First-principles data

Ta3Nb3CN2 (P3m1); PBEsol+DMFT; electronic specific heat coefficient: 10.503 mJ/(mol K²)
AgCoP (F-43m), on the lattice of RhCoP; PBEsol+DMFT; electronic specific heat coefficient: 8.832 mJ/(mol K²)
PdIr$_3$La$_2$Si$_4$ (P$\bar{4}$m2); PBEsol+DMFT; electronic specific heat coefficient: 16.08 mJ/(mol K²)
ZrTiCN (R3m); PBEsol+DMFT; electronic specific heat coefficient: 3.148 mJ/(mol K²)
Ru$_2$VTi$_3$Si$_4$ (Amm2); PBEsol+DMFT; electronic specific heat coefficient: 37.11 mJ/(mol K²)
ScRhSi (Pnma); PBEsol+DMFT; electronic specific heat coefficient: 2.637 mJ/(mol K²)
Mn$_2$NbSc (P4/mmm); PBEsol+DMFT; electronic specific heat coefficient: 64.52 mJ/(mol K²)
AlNiP, film with its surfaces parallel to the (110) planes, ~12 Å thick, indexed on the ordered crystal's axes; PBEsol+DMFT; electronic specific heat coefficient: 1.680 mJ/(mol K²)
NiMnSeS (Pmm2), ε_[010] = +1%, uniaxial; PBEsol+DMFT; electronic specific heat coefficient: 12.500 mJ/(mol K²)
TiW$_4$C$_5$ (Amm2); PBEsol+DMFT; electronic specific heat coefficient: 15.72 mJ/(mol K²)
CoMoWTi (Imm2); PBEsol+DMFT; electronic specific heat coefficient: 18.780 mJ/(mol K²)
Co$_2$TiSi, film with its surfaces parallel to the (110) planes, thickness ≈ 8 Å, Rh substituted for the outermost Co; PBEsol+DMFT; electronic specific heat coefficient: 10.440 mJ/(mol K²)
Ni$_2$La$_2$I (P$\bar{6}$m2); PBEsol+DMFT; electronic specific heat coefficient: 11.385 mJ/(mol K²)
PdRuGe$_2$Si$_2$ (R$\bar{3}$m); PBEsol+DMFT; electronic specific heat coefficient: 6.426 mJ/(mol K²)
NiIr$_2$ (P$\bar{3}$m1), ε_[11$\bar{2}$0] = -1%, uniaxial; PBEsol+DMFT; electronic specific heat coefficient: 10.218 mJ/(mol K²)
Mo$_8$Al (I4/mmm); PBEsol+DMFT; electronic specific heat coefficient: 11.961 mJ/(mol K²)
Ti$_3$S$_2$Se$_4$ (P$\bar{3}$m1); PBEsol+DMFT; electronic specific heat coefficient: 4.914 mJ/(mol K²)
Fe$_4$MnHf$_5$ (P4/mmm); PBEsol+DMFT; electronic specific heat coefficient: 22.10 mJ/(mol K²)
PdCo$_5$Fe (R3m); PBEsol+DMFT; electronic specific heat coefficient: 103.25 mJ/(mol K²)
RuGe (Pm-3m); PBEsol+DMFT; electronic specific heat coefficient: 0.878 mJ/(mol K²)
D022 Pt$_3$V; PBEsol+DMFT; electronic specific heat coefficient: 15.612 mJ/(mol K²)
Nb$_6$C$_2$ON$_3$ (Cm); PBEsol+DMFT; electronic specific heat coefficient: 4.98 mJ/(mol K²)
Fe$_5$Te$_4$ (I4/m); PBEsol+DMFT; electronic specific heat coefficient: 207.72 mJ/(mol K²)
Hf2TiInC (P4/mmm); PBEsol+DMFT; electronic specific heat coefficient: 10.430 mJ/(mol K²)